Compound & Space group & Method & Result \\
\hline
Al2AsBi2In & P3m1 & optB86b-vdW & unit cell volume 187.2 Å³; number of atoms in the cell 6 \\
CsF6NaSi & F-43m & r2SCAN0 & unit cell volume 578.5 Å³; number of atoms in the cell 36 \\
CGeLi4O6 & C2 & DFT-r2SCAN & cell volume V 234.2 Å³; number of formula units Z 2; volume per atom 9.760 Å³ \\
Co3Nb & P63mc & DFT-PBE & unit-cell volume (Z = 6) 296.6 Å³; volume per atom 12.36 Å³ \\
Zr2CN & Fd-3m & DFT-r2SCAN & conventional cell volume 805.1 Å³; number of formula units Z 16; volume per atom 12.58 Å³ \\
AsCrMg & P4/nmm & DFT-r2SCAN & conventional cell volume 106.0 Å³; number of atoms in the cell 6 \\
As2BaLi4 & R-3m & DFT (LDA) & volume of the conventional unit cell (hexagonal axes, Z = 3) 406.1 Å³ \\
Mg24Ni7CoO32 & Pm-3m & r2SCAN+U & conventional cell volume 591.4 Å³; number of formula units Z 1; volume per atom 9.240 Å³ \\
Ca2InIr2 & P4/mbm & PET-OMAD-S (machine-learned potential) & unit-cell volume 213.7 Å³; number of atoms in the cell 10; volume per atom 21.37 Å³ \\
Ga2SSi & I-42d & DFT-HSE06 & volume of the unit cell (Z = 4) 347.4 Å³ \\
L10 VIr & P4/mmm & DFT-r2SCAN & conventional cell volume 27.44 Å³; number of formula units Z 1; volume per atom 13.72 Å³ \\
BaGa2Se6Sn & C2/c & r2SCAN+rVV10 & unit cell volume 1146 Å³; number of formula units Z 4 \\